crystal & space group & system & theory & result & experiment \\
\hline
Mn6Co5Ni & Immm & - & r²SCAN+SOC & magnetic polarization J (spin only) 2.11 T & - \\
Rh6CaGeAs3 & P-6m2 & - & r2SCAN meta-GGA & Fermi-level density of states 0.44 per eV per atom & - \\
RbPdThS3 & P21/m & - & r²SCAN+rVV10 & theoretical Eg^SOC 0.00 eV & - \\
GaHf3N (001) & Cmcm & outermost layer HfGa, subsurface Hf & r2SCAN meta-GGA & work function Φ 3.98 eV & - \\
Zn2NbHf & Fm-3m & - & PET-OMAD-S (machine-learned potential) & formation enthalpy -0.10 eV/atom & - \\
MgF2·2H2O & C2/m & - & r²SCAN+rVV10 & electric field gradient Vzz at Mg 0.97 ×10²¹ V/m²; ηQ(Mg) 0.23; magnitude of the Mg quadrupole coupling constant 4.66 MHz; highest pure quadrupole resonance frequency of magnesium 1.38 MHz; electric field gradient Vzz at O -14.8 ×10²¹ V/m²; ηQ(O) 0.70 & - \\
PuZnF5 & C2/c & - & r2SCAN meta-GGA & energy above the hull (EAH) 97 meV/atom; atomization energy per atom 4.71 eV/atom; D_calc 6.09 g/cm³; heat of formation with spin-orbit effects included -3.388 eV/atom & - \\
ordered Mg0.25Cd0.25Zn0.5Se0.5S0.5 & C2 & -0.75% biaxial strain in the (001) plane & HSE06 hybrid DFT & a 12.78 Å; b lattice parameter 5.666 Å; c-axis lattice parameter 5.761 Å; D_calc 4.343 g/cm³; mean nearest-neighbour distance 2.424 Å; shortest center-to-vertex distance in the Se coordination polyhedron 2.478 Å & - \\
OsCeSi & P4/nmm & - & r2SCAN meta-GGA & number of electrons in occupied 5d states per Ce atom 2.4; centre of gravity of the occupied Ce 5d states with respect to the Fermi energy -2.11 eV; number of electrons in occupied 4f states per Ce atom 1.1; centre of gravity of the occupied Ce 4f states with respect to the Fermi energy -0.47 eV; number of electrons in occupied 5d states per Os atom 7.1; centre of gravity of the occupied Os 5d states with respect to the Fermi energy -2.77 eV & - \\
C14H12CdN4OS2 & C2/c & - & r²SCAN+rVV10 & second-order elastic constant C11 35.7 GPa; second-order elastic constant C12 17.5 GPa; second-order elastic constant C13 19.5 GPa; second-order elastic constant C22 24.0 GPa; second-order elastic constant C23 13.8 GPa; second-order elastic constant C33 27.4 GPa & - \\
Mn5Si3-type Zr5Si3 & P63/mcm & - & r²SCAN0 & formation enthalpy -0.94 eV/atom & formation enthalpy = -613 kJ/mol \\
C22H34MnN6O12 & P-1 & - & r²SCAN+rVV10 shifted to the HSE06 gap & theoretical E_onset − Eg 0.03 eV; photon energy at which the direct absorption coefficient reaches 10 μm⁻¹ 5.23 eV; direct absorption coefficient at 589 nm 0.00 per μm; limiting efficiency of a 0.5-micrometre-thick solar cell based on the direct absorption spectrum 4.6 % & - \\